First-principles data

- Cd4SeTe3 (space group P-4m2): PET-OMAD-S (machine-learned potential) enthalpy of formation -0.4 eV atom⁻¹
- beryllium manganese fluoride (BeMnF4) (space group Cmcm, #63): r2SCAN+U enthalpy of formation -3.2 eV atom⁻¹
- ThI2Cl2 (space group C2/m, #12): r2SCAN+rVV10 enthalpy of formation -2.0 eV atom⁻¹
- half-Heusler YPdBi (space group F-43m): r2SCAN+rVV10 enthalpy of formation -1.0 eV atom⁻¹
- hafnium tantalum lead telluride (HfTaPb5Te) (space group Pmmn, #59): r2SCAN+rVV10 enthalpy of formation -0.2 eV atom⁻¹
- hafnium zirconium carbide (Hf2ZrC3) (space group I4/mmm, #139): PBEsol enthalpy of formation -1.0 eV atom⁻¹
- rutile CrO2 (space group P42/mnm, #136): HSE06 enthalpy of formation -1.9 eV atom⁻¹; vs expt.: formation enthalpy = -143 kcal/mol
- AgCdPS4 (space group I-4): r2SCAN enthalpy of formation -0.4 eV atom⁻¹
- Cs2KCoI6 (space group Fm-3m): r2SCAN enthalpy of formation -1.1 eV atom⁻¹
- niobium oxide (NbO) (space group Pm-3m, #221): r2SCAN enthalpy of formation -2.2 eV atom⁻¹; vs expt.: formation enthalpy = -405.8 kJ/mol (298 K)
- CaCuPt4 intermetallic (space group Cmmm, #65): PET-OMAD-S (machine-learned potential) enthalpy of formation -0.5 eV atom⁻¹
- lithium bismuth sulfide (LiBiS2) (space group Fd-3m, #227): r2SCAN enthalpy of formation -0.8 eV atom⁻¹
- Ti4Cu3 intermetallic (space group P6/mmm, #191): r2SCAN enthalpy of formation -0.1 eV atom⁻¹
- Cs2PtI6 (space group Fm-3m): r2SCAN+rVV10 enthalpy of formation -1.0 eV atom⁻¹
- Y4Co5 (space group C2/m): PBE enthalpy of formation -0.2 eV atom⁻¹
- NaMn2AsTe (space group P21/m): r2SCAN+rVV10 enthalpy of formation -0.6 eV atom⁻¹